Computed values

compound & space group & system & theory & remark & highest optical phonon frequency at Γ [1/cm] \\
\hline
AgHg2BSe4 & I-4 & +1.6% biaxial strain in the (001) plane, other dimensions held & r²SCAN & without LO-TO splitting & 509 \\
CuBSeS & No. 9 & - & r²SCAN & without LO-TO splitting & 630 \\